{"formula": "LuBiC3N6", "sg": "R3, rhombohedral", "case": "(0001) plane strained biaxially by -1%", "xc": "HSE06", "strain along the (0001) plane normal [%]": 0.604}
{"formula": "CaNi4O8", "sg": "R-3m", "case": "+0.5% biaxial strain in the (0001) plane", "xc": "r2SCAN", "strain along the (0001) plane normal [%]": -0.334}